DFT results

When monoclinic potassium tetrafluoromanganate(III) (space group P2_1/c) is calculated with r²SCAN+U, the other spins edge below the valence band top is 2.32 eV and the other spins edge above the conduction band bottom is 1.79 eV. When rhombohedral Li2FePuO6 (space group R3) is calculated with r²SCAN+U, the other spins edge below the valence band top is 0.29 eV and the other spins edge above the conduction band bottom is 0.42 eV. We ran r²SCAN+U on triclinic CuSeO4·H2O (space group P-1) and found that its other spins edge below the valence band top is 0.01 eV and its other spins edge above the conduction band bottom is 1.42 eV. When orthorhombic K2TiF5 (space group Pnma) is calculated with r²SCAN+U, the other spins edge below the valence band top is 4.42 eV and the other spins edge above the conduction band bottom is 0.65 eV.